Calculated properties

According to HSE06, SnAuPd₄Cu₂ (#38) has an energy of formation of -0.4 eV/atom.
According to r2SCAN, In₂Pd₇Ca₃ (#166) has an energy of formation of -0.7 eV/atom.
At the HSE06 level, CdCu₄Zr (#216) shows an energy of formation of -0.1 eV/atom.
At the r2SCAN level, Ce₁₀S₁₉ (#86) shows an energy of formation of -2.1 eV/atom.